DFT results

Task: estimate the r²SCAN result for tetragonal Fe₅Si₂S (No. 129).
Answer: conventional cell volume (Z = 6) 616.3 Å³

Task: estimate the r²SCAN result for hexagonal CaRh₃Ga₂ (No. 191).
Answer: conventional cell volume 102.6 Å³, number of formula units Z 1 and volume per atom 17.10 Å³

Task: estimate the r²SCAN result for orthorhombic CuZnAlS₃ (No. 20).
Answer: conventional cell volume (24 atoms) 452.4 Å³ and volume per atom 18.85 Å³

Q: What does PET-OMAD-S (machine-learned potential) give for KNa (Pm-3m)?
A: The conventional cell volume is 104.8 Å³ and the number of formula units Z is 1.